DFT results

r²SCAN+U+rVV10 predicts that Br6 Mo1 W1 (P-62m, #189) has a unit-cell volume of 476.2 Å³ and a number of formula units Z of 2.
r2SCAN predicts that Ta4Nb3C6 (R3) has a unit cell volume (hexagonal axes) of 466.4 Å³ and a number of formula units Z of 3.